Computed values

formula, symmetry, functional, n(Ga 4s) per atom summed over filled states, EF-referenced center of mass of the occupied Ga 4s partial DOS [eV], n(Ga 4p) per atom summed over filled states, EF-referenced center of mass of the occupied Ga 4p partial DOS [eV], n(P 3p) per atom summed over filled states, EF-referenced center of mass of the occupied P 3p partial DOS [eV]
La2Pd4GaP3, P-4m2, DFT-r2SCAN, 1.2, -6.52, 2.0, -3.27, 3.6, -3.91